Within r²SCAN+rVV10, C10H12N2O7 in P1 is found to have a shear elastic modulus of 9.5 GPa, a tensile modulus of 24.8 GPa, a Poisson ratio of 0.30, a density ρ of 1.67 g/cm^3, a bulk modulus under hydrostatic loading of 15.8 GPa and a universal anisotropy factor A_U of 7.2.

Cd₂GeAs₄ in Pnma, #62 was studied in r²SCAN + SOC (remark: The undoped crystal's own electrons and holes change the coefficient by 10 μV/K or more up to 10¹⁸ per cm³ at 600 K and up to 10¹⁹ at 900 K, and the second set's often at heavier doping and lower temperature too. Those values, of which some even have their sign reversed, hang on the gap, and on giving electrons and holes the same relaxation time. r2SCAN usually makes a gap too narrow. HSE06 gives these bands a gap of 0.66 eV), where its intrinsic carrier concentration at 300 K equals 3.3e+15 cm⁻³, its intrinsic carrier concentration at 600 K equals 4.9e+17 cm⁻³ and its intrinsic carrier concentration at 900 K equals 4.2e+18 cm⁻³.